DFT results

compound & space group & theory & result \\
\hline
ordered Sn$_{0.5}$Si$_{1.5}$GeC & P3m1 & GGA-PBEsol & unit cell volume 135.6 Å³; number of atoms in the cell 8 \\
NiTiB & P-3m1 & GAM & unit cell volume (Z = 2) 66.60 Å³ \\
YSi2 & P6/mmm & r²SCAN & volume of the conventional unit cell (3 atoms) 57.37 Å³ \\
Al$_{2}$La$_{3}$B$_{3}$O$_{12}$ & Ia-3d & r²SCAN & cell volume (160 atoms) 1646 Å³ \\